Al2MoTi3 in Cmmm, No. 65 by GGA-PBEsol → elastic Debye temperature 456.6 K
Al4SbAs3 in Amm2, No. 38 by MACE-MPA-0 (machine-learned potential) → elastic Debye temperature 323.4 K
AgScSiSe4 in I-4 by r²SCAN → elastic Debye temperature 182.3 K
Cu3PS4 in I-42m, No. 121 by GGA-PBEsol → elastic Debye temperature 383.1 K
SnCuBaSb in Cmcm, No. 63 by GGA-PBEsol → elastic Debye temperature 211.6 K
Pd2NiPtSi2 in P-4m2, 1 + 1 superlattice by MACE-MPA-0 (machine-learned potential) → elastic Debye temperature 284.9 K
Hf5NbRu6 in Immm by GGA-PBEsol → elastic Debye temperature 349.2 K
Al4ScY3O12 in Pm, No. 6 by HSE → elastic Debye temperature 760.1 K
HfZr2AlC4 in Pmmm by GGA-PBEsol → elastic Debye temperature 592.1 K
AuCsTeSe2 in C2/c, No. 15 by GGA-PBEsol → elastic Debye temperature 117.8 K
Cr2InLuO8 in P-3m1, No. 164 by r²SCAN → elastic Debye temperature 256.5 K
In3BNP3 in Cm by GGA-PBEsol → elastic Debye temperature 317.4 K